First-principles data

Calculations on Fe2GaB2 (Cmmm, #65) with r²SCAN yield a total spin moment of 3.07 μB per formula unit.

With HSE, we obtain for Co2Pt3Ni3 (Cm, #8) (remark: another spin order may be lower) a magnetic moment of 7.72 μB/formula unit.

Calculations on Zn13Ga2O16 (R-3m) with r²SCAN yield a net moment of 0.00 μB/formula unit.

Calculations on Li2Fe3BiO8 (R-3m, #166) with r²SCAN yield a magnetic moment of 0.00 μB/formula unit.

With r²SCAN, we obtain for DyHf15C16 (Im-3m) (remark: 4f moments left out) a net moment of 0.00 μB/formula unit.

With r²SCAN+rVV10, we obtain for WVSe3Te (P3m1) (remark: another spin order may be lower) a total magnetic moment of 1.03 μB per formula unit.

With r²SCAN, we obtain for MnGa2Ge (P42/mnm, #136) a total spin moment of 0.00 μB per formula unit.

Calculations on MnCoTe2S2 (Pm, #6) with GGA-PBE (remark: another spin order may be lower) yield a magnetic moment of 1.71 μB per formula unit.

With r²SCAN, we obtain for CuNiF3 (R-3c, #167) a magnetic moment of 0.00 μB per formula unit.

With r²SCAN, we obtain for Mo24Se31 (P-1) a magnetic moment of 0.00 μB/formula unit.

Calculations on MnGeP2 (I-42d) with r²SCAN yield a total magnetic moment of 0.00 μB/formula unit.

Calculations on CoCu2Ga (P4mm, #99) with GGA-PBEsol yield a magnetic moment per formula unit of 0.26 μB.

With r²SCAN+rVV10, we obtain for Mg2SnO4 (P4122) a total magnetic moment of 0.00 μB per formula unit.

Calculations on Sr2CuWO6 (Fm-3m, #225) with AM05 (remark: doubtful: the run may have ended in a false, metastable or unconverged electronic or spin state) yield a net moment per formula unit of 0.00 μB.

With optPBE-vdW, we obtain for FeCoNi (Pnma, #62) (remark: another spin order may be lower) a total magnetic moment of 4.51 μB per formula unit.

Calculations on tetragonal CeC2 with HSE06+D3 (remark: in its own antiferromagnetic order) yield a total magnetic moment per formula unit of 0.00 μB.

With r²SCAN-L, we obtain for MnS2 (Fmm2, #42) (remark: another spin order may be lower) a magnetic moment of 2.90 μB per formula unit.

With r²SCAN, we obtain for Sr2Cu6As5 (I4/mmm, #139) a magnetic moment of 0.00 μB/formula unit.

With r²SCAN, we obtain for V4FeRu5 (P4/mmm) a magnetic moment of 2.14 μB/formula unit.

Calculations on ZrGeSi2 (Cmcm, #63) with r²SCAN yield a magnetic moment of 0.00 μB per formula unit.

With MS2, we obtain for FeB-type TiB a net magnetic moment of 0.00 μB per formula unit.

Calculations on ZnCr5Se8 (F-43m, #216) with r²SCAN yield a magnetic moment of 16.00 μB/formula unit.

Calculations on LaBi2SbO6 (Cmc21, #36) with GGA-PBEsol yield a magnetic moment per formula unit of 0.00 μB.

Calculations on K2BaPt2Te4 (Immm) with r²SCAN+rVV10 yield a magnetic moment of 0.00 μB per formula unit.

With GGA-PBEsol, we obtain for CsRbMnF6 (F-43m, #216) a total spin moment per formula unit of 3.00 μB.

With r²SCAN, we obtain for Sc3Ti4Ta3O20 (Cmmm, #65) a net moment per formula unit of 0.00 μB.

Calculations on Pt2SnBi (P-6m2, #187) with GGA-PBEsol yield a total magnetic moment of 0.00 μB/formula unit.

With r²SCAN, we obtain for Hf2SnC MAX phase a magnetic moment of 0.00 μB per formula unit.

Calculations on Co3PdNi2 (P2/m, #10) with r²SCAN (remark: another spin order may be lower) yield a net moment of 7.57 μB per formula unit.

With GGA-PBEsol, we obtain for MgCd2CoO4 (R3m, #160) (remark: not the ground state) a magnetic moment per formula unit of 3.07 μB.

Calculations on AgNi2VS4 (P-42m, #111) with N12 (remark: other calculations of this phase find no net moment) yield a magnetic moment per formula unit of 1.64 μB.

Calculations on BaCoAsO6 (P312, #149) with HSE (remark: another spin order may be lower) yield a magnetic moment per formula unit of 2.00 μB.